r²SCAN shifted to the HSE06 gap predicts that hexagonal CmHTe in #187 has a refractive index extrapolated to infinite wavelength of 3.02, an ion-clamped dielectric constant of 9.12, a refractive index n (λ = 589 nm) of 3.38, a birefringence in the long-wavelength limit of 0.147, an optical anisotropy Δn (589 nm) of 0.160 and an E_onset (direct absorption, α = 1/μm) of 2.50 eV.